hcp Dy (P63/mmc, No. 194)
functional: AM05
unit cell volume (2 atoms): 60.76 Å³

Bi3InTa4O16 (P1)
functional: HSE06
cell volume: 316.1 Å³
number of formula units Z: 1
volume per atom: 13.17 Å³